First-principles data

With HSE06, we obtain for AlZn2SbO6 [R3] (on the lattice of ScZn2SbO6) an average electron effective mass of 0.26 m0.